First-principles data

chalcopyrite magnesium silicon arsenide by r2SCAN => modulus of rigidity 32.3 GPa, E 83.2 GPa, Poisson's ratio ν 0.29, crystallographic density Dx 3.59 g cm⁻³, incompressibility K 65.1 GPa, universal elastic anisotropy index 1.1
ReGa3 (P42/mnm) by r2SCAN => Im ε_inter at ħω = 3 eV 10, Im ε_inter at ħω = 5 eV 19
NiSiTe (Pca21, No. 29) by r²SCAN with spin–orbit coupling (remark: The undoped crystal's own electrons and holes change the coefficient by 10 μV/K or more up to 10²¹ per cm³ at 300 K, up to 10²¹ at 600 K and up to 10²¹ at 900 K, and the second set's often at heavier doping and lower temperature too. Those values hang on the overlap, and on giving electrons and holes the same relaxation time. r2SCAN can close a real gap. HSE06 gives these bands no gap) => c-axis electrical conductivity per relaxation time σ/τ of the undoped material at 300 K 38 ×10¹⁸ per Ω m s, c-axis electrical conductivity per relaxation time σ/τ of the undoped material at 600 K 44 ×10¹⁸ per Ω m s, c-axis electrical conductivity per relaxation time σ/τ of the undoped material at 900 K 52 ×10¹⁸ per Ω m s
Sr2RuN2 (C2/m, No. 12) by r2SCAN => formation energy -0.59 eV per atom
Pb4SnTe5 (C2/m, No. 12) by GFN1-xTB (tight binding) => frequency of the lowest Γ-point optical mode (negative values denote imaginary frequencies) 46.65 cm^-1
ordered Cs0.6Li0.4Br (Imm2, No. 44) by r²SCAN+rVV10 => cell volume per atom 33.0 Å3/atom
Tl8Ti8W7SeO40F8 (C2), (100) surface by r2SCAN => E_surf 0.71 J m-2
Tl2BiAsTe4 (P2/m, No. 10) by r²SCAN+rVV10 => me* 0.14 m₀
zinc-blende Si0.5Ge0.5 (F-43m, No. 216), pair made of B substituting for Si and P substituting for Ge (B_Si–P_Ge), ordered mixed crystal by HSE06 (remark: B_Si–P_Ge(0) can rearrange into a lower defect) => M_tot (q = 0) 0 μ_B
SrSn3Se4 (Pm), (001) surface by r2SCAN => E_surf 0.33 J m-2
C3Si5 (R3m, No. 160) by r2SCAN => crystallographic density Dx 3.030 g cm⁻³, mean NN distance 1.938 Å, a-axis lattice constant 3.174 Å, c-axis lattice parameter 33.26 Å, mean distance d_avg of the 4 nearest atoms from the C site 1.918 Å
Co4Ni5 (I4/mmm), (100) surface, 14.7 Å film by r2SCAN => work function Φ 4.52 eV
La8P4S3 (C2/m, No. 12) by PBEsol => incompressibility 73 GPa
Sr3Pt2O6 (C2/c, No. 15), (010)-oriented surface, half a layer of Pt termination above PtO4, from the bulk band edges by r2SCAN => CBM depth below vacuum 3.33 eV
Rb3Ag2PbCl9 (P-3m1, No. 164) by r²SCAN+rVV10 => Fermi-level density of states 0.35 per eV per atom
Tl5Cu14Se10 (C2/m) by r2SCAN => real part ε1 of the complex permittivity for 633 nm light 11, imaginary part of the dielectric function at 633 nm 9.7
SrNi6Ge4 (P-6m2) by r2SCAN => formation energy -0.34 eV per atom
ordered Cs0.5Li0.5AcSe2 (Cmcm, No. 63) by r²SCAN+rVV10 => E above hull 2 meV per atom, E_coh per atom 4.67 eV per atom, crystallographic density Dx 5.67 g cm⁻³, DFT+SOC formation energy -2.058 eV per atom
HfMo2Si2C5 (P3m1, No. 156), cell parameters taken from TiMo2Si2C5 by PBEsol (remark: without LO-TO splitting) => highest Γ-point phonon frequency 828 cm^-1
RbLiCu2(SO4)2(OH)·H2O (Cm, No. 8) by r²SCAN+U => average volume of rubidium atoms by Bader partitioning 24.9 Å³, average volume of lithium atoms by Bader partitioning 3.2 Å³, average volume of copper atoms by Bader partitioning 11.8 Å³, average volume of hydrogen atoms by Bader partitioning 2.2 Å³, average volume of sulfur atoms by Bader partitioning 3.6 Å³, average volume of oxygen atoms by Bader partitioning 15.8 Å³
Na3Bi3PaTe8 (R-3m, No. 166) by r²SCAN+rVV10 => unsigned on-site spin magnetic moment (Pa, w/ SOC) 0.91 μ_B
amorphous Si52Sr35Al13 oxide by r²SCAN+rVV10 (remark: a learned potential made the glass) => mass density ρm 3.22 g cm⁻³
Cu3PSe4 (copper selenophosphate) (P-43m, No. 215) by r2SCAN => Im ε_inter at ħω = 0.5 eV 21, Im ε_inter at ħω = 0.75 eV 14, Im ε_inter at ħω = 1 eV 6.6, Im ε_inter at ħω = 1.25 eV 3.8, Im ε_inter at ħω = 1.5 eV 4.1, Im ε_inter at ħω = 2 eV 8.4
Cr2Ni3Pt3 (Fmmm) by r2SCAN => mean Ni–neighbor distance (12 nearest neighbors) 2.646 Å
KNiH9C2O10 (P-1, No. 2) by HSE06 => high-frequency dielectric constant 2.38, refractive index 1.54, birefringence δ 0.142, sub-bandgap reflectance 0.045, electronic polarizability αe 15.4 Å³ per formula unit
GeRu2O6 (P21/c, No. 14) by r2SCAN => cell volume per atom 10.1 Å3/atom
LiVO2(TeO3) (P212121, No. 19) by r2SCAN => number of electrons in occupied 3d states per V atom 2.9, barycentre of the filled part of the V 3d band referenced to the valence band edge Ev -3.29 eV, number of electrons in occupied 5s states per Te atom 1.4, barycentre of the filled part of the Te 5s band referenced to the valence band edge Ev -7.76 eV, number of electrons in occupied 5p states per Te atom 1.8, barycentre of the filled part of the Te 5p band referenced to the valence band edge Ev -4.12 eV
LiCl·H2O (Cmcm), interstitial Cl by r²SCAN with HSE06 band edges => E_ZPL (electron capture, initial charge 0) 3.92 eV, relaxation energy for electron capture in charge state 0 1.37 eV, luminescence peak if a centre of charge 0 captures an electron radiatively 2.55 eV, luminescence band width at 300 K for capture of an electron by the defect with charge 0 0.87 eV
MoPt2Zn (P4/mmm, No. 123) by r2SCAN => σ_abs/V for a small spherical nanoparticle in water at λ = 400–700 nm 12 μm²/μm³, σ_abs/V for a small spherical nanoparticle in water at λ = 700–1350 nm 3.8 μm²/μm³
MnPt2Ni3 (Pmmm), at 12 GPa by PBEsol (remark: doubtful) => mean density of states in a window of roughly ±0.2 eV centred on EF 1.530 states/eV per atom
HfTaPt4 (C2/m, No. 12) by r2SCAN => formation energy -0.98 eV per atom
InGeTe3 (P-31m, No. 162), Sb substituting for Te (Sb_Te) by r²SCAN+rVV10 with HSE06 band edges (remark: further charges may be stable) => transition level ε(+3/+1) measured from the VBM 0.17 eV, transition level ε(+3/+1) measured down from the CBM 0.88 eV, transition level ε(+1/-1) measured from the VBM 0.46 eV, transition level ε(+1/-1) measured down from the CBM 0.60 eV